1. Ti4BCl6 [P-421m]: r2SCAN+U distance to the next valence band of its spin 0.00 eV
2. RbCuCl₃ (rubidium copper trichloride) [C2/c]: r2SCAN+rVV10 distance to the next valence band of its spin 0.00 eV
3. C₁₅H₁₆N₅O₃ [P-1]: r2SCAN+rVV10 distance to the next valence band of its spin 0.16 eV
4. Gd₂ReO₅ [I4/m]: r2SCAN distance to the next valence band of its spin 0.00 eV
5. MnZrSe3 [P21/m]: r2SCAN+rVV10 distance to the next valence band of its spin 0.03 eV
6. Ra2ScNpO6 [Fm-3m]: r2SCAN distance to the next valence band of its spin 0.65 eV
7. Gd₃ReO₇ [Cmcm]: r2SCAN distance to the next valence band of its spin 0.01 eV
8. SrMnF4 [I4/mcm]: r2SCAN+U distance to the next valence band of its spin 1.36 eV
9. Co3Mn(PO4)4 [Pm]: r2SCAN+U distance to the next valence band of its spin 0.51 eV
10. Ag₃TcBr₇ [Cm]: r2SCAN+rVV10 distance to the next valence band of its spin 0.12 eV
11. Cs₂NbNiS₄ [Fddd]: r2SCAN+rVV10 distance to the next valence band of its spin 0.00 eV
12. Bi₅Fe₂O₁₂ [C2/m]: r2SCAN+U distance to the next valence band of its spin 0.00 eV
13. AuCrO2 [R-3m]: r2SCAN+U distance to the next valence band of its spin 0.07 eV
14. RbGd₂AgS₄ [Cmcm]: r2SCAN+rVV10 distance to the next valence band of its spin 0.08 eV
15. K₂MgFeCl₆ [C2/m]: r2SCAN+U distance to the next valence band of its spin 0.85 eV
16. Fr₂KVF₆ [R-3m]: r2SCAN+U distance to the next valence band of its spin 0.00 eV